{"formula": "monoclinic MnAlPaO5 (manganese aluminum protactinium oxide)", "sg": "C2/c", "xc": "r2SCAN+U", "spacing between the uppermost valence band and the next one of like spin [eV]": 0.28}
{"formula": "GaCrF4", "sg": "C2/c", "xc": "r2SCAN+U", "spacing between the uppermost valence band and the next one of like spin [eV]": 1.20}
{"formula": "monoclinic C14H8Cu2N14", "sg": "P21/c", "xc": "r2SCAN+rVV10", "spacing between the uppermost valence band and the next one of like spin [eV]": 0.00}
{"formula": "orthorhombic Li3VF6", "xc": "r2SCAN+U", "spacing between the uppermost valence band and the next one of like spin [eV]": 0.00}
{"formula": "CoAl2O4", "sg": "Fd-3m", "xc": "r2SCAN+U", "spacing between the uppermost valence band and the next one of like spin [eV]": 0.20}
{"formula": "monoclinic Y3CmS6", "sg": "P21/m", "xc": "r2SCAN", "spacing between the uppermost valence band and the next one of like spin [eV]": 0.35}
{"formula": "LiPaNS", "sg": "R-3m", "xc": "r2SCAN", "spacing between the uppermost valence band and the next one of like spin [eV]": 2.14}
{"formula": "orthorhombic RbLiPuTe3 (rubidium lithium plutonium telluride)", "sg": "Cmcm", "xc": "r2SCAN+rVV10", "spacing between the uppermost valence band and the next one of like spin [eV]": 0.01}